At the r2SCAN shifted to the HSE06 gap level, LaAlMoO6 in P312 shows a refractive index at 589 nm (across c) of 2.24 and a refractive index at 589 nm (along c) of 2.22.
At the r²SCAN level, ScHfRh in P4/nmm, no. 129 (remark: metallic, and in good metals electrons carry most of the heat) shows a bulk over shear modulus of 2.42, a longitudinal sound speed of 4.37 km/s, a transverse sound speed of 2.25 km/s, a mean sound speed of 2.52 km/s, a Debye temperature of 282 K and a minimum lattice thermal conductivity of 0.70 W/(m K).
According to r²SCAN, Lu<sub>3</sub>SnC in Pm-3m, no. 221 has an elastic constant (C11) of 214 GPa, an elastic constant (C12) of 38.5 GPa and an elastic constant (C44) of 71.3 GPa.
According to r2SCAN + spin-orbit coupling, Pt<sub>2</sub>Ge<sub>3</sub> in Pnma, no. 62 (remark: The undoped crystal's own electrons and holes change the coefficient by 10 μV/K or more up to 10²¹ per cm³ at 300 K, up to 10²¹ at 600 K and up to 10²¹ at 900 K, and the second set's often at heavier doping and lower temperature too. Those values, of which some even have their sign reversed, hang on the overlap, and on giving electrons and holes the same relaxation time) has a undoped conductivity over relaxation time (c, 300 K) of 290 ×10¹⁸ per Ω m s, a undoped conductivity over relaxation time (c, 600 K) of 290 ×10¹⁸ per Ω m s and a undoped conductivity over relaxation time (c, 900 K) of 290 ×10¹⁸ per Ω m s.
At the r²SCAN level, YCo<sub>3</sub>Ga<sub>2</sub> in P6/mmm, no. 191 shows a mean phonon frequency (Y) of 130 cm-1, a mean phonon frequency (Co) of 182 cm-1 and a mean phonon frequency (Ga) of 167 cm-1.
According to r²SCAN, Cd<sub>2</sub>Pb<sub>2</sub>SeTe<sub>3</sub> in R3m, no. 160 (on the lattice of Cd2Hg2SeTe3) has a lowest optical phonon at the zone centre (negative if imaginary) of -33.71 cm⁻¹.
According to HSE, ordered Mg<sub>0.75</sub>Zn<sub>0.25</sub>O(001) surface in P4/mmm, no. 123 (terminated by MgO over MgO and MgO, from the bulk band edges) has a surface electron affinity of 0.83 eV.
At the r²SCAN level, Mg<sub>4</sub>AuCu<sub>3</sub> in P4/mmm, no. 123 shows a resistivity from phonons at 300 K (in the basal plane) of 5.137 μΩ cm, a resistivity from phonons at 300 K (along c) of 5.357 μΩ cm, an electron-phonon coupling constant λ of 0.298 and an electrons' mean free path at 300 K of 19.03 nm.
At the r²SCAN level, BaRu<sub>2</sub>SiP in I4mm, no. 107 (-3% uniaxial strain along [001], other dimensions held) shows a mean distance to the nearest neighbour of 2.538 Å, a shortest distance from Ru to its first shell of neighbours of 2.308 Å and a longest distance from Ru to its first shell of neighbours of 2.342 Å.
At the phonons alone in r2SCAN, at 300 K level, V<sub>3</sub>WAl<sub>2</sub>C<sub>2</sub> in P3m1, no. 156 shows a mean free path of electrons at 300 K in r2SCAN of 6.9 nm.
At the r²SCAN level, the (110) surface of Mn5GaSe8 in F-43m (ending in MnSe (out of MnSe2) over Se (out of MnSe2) and Mn3GaSe4) shows a tensile surface stress averaged over directions of 0.5 N/m.
At the r2SCAN + spin-orbit coupling level, AsClF₂ in #40 shows a r2SCAN gap with the coupling of 4.69 eV.
At the r2SCAN+rVV10 level, La<sub>2</sub>AgBi<sub>4</sub> in P-4m2, no. 115 shows a wavelength (dip in reflectance) of 660 nm and a reflectance (dip in reflectance) of 41 %.
At the rVV10 level, a neutral W-site vacancy (next to 6 Te) in ordered WS<sub>0.5</sub>Te<sub>1.5</sub> in Pmn2<sub>1</sub>, no. 31 (24-atom cell, from the pure elements) shows a defect formation energy of 1.75 eV.
According to r2SCAN+U, barium cobalt vanadate in I4<sub>1</sub>/acd, no. 142 (at 300 K) has a lattice thermal conductivity (a) of 2.0 W/(m K), a lattice thermal conductivity (b) of 2.0 W/(m K) and a lattice thermal conductivity (c) of 3.8 W/(m K).
According to r2SCAN + spin-orbit coupling, TiMnCo<sub>2</sub> in P4/mmm, no. 123 has a magnetic anisotropy constant of 0.55 MJ/m³, a magnetic anisotropy energy of 0.058 meV per magnetic atom, a magnetic anisotropy field of 1.2 T, a magnetic hardness parameter of 0.72, a bound on the energy product of 269 kJ/m³ and a spin magnetisation of 1.16 T.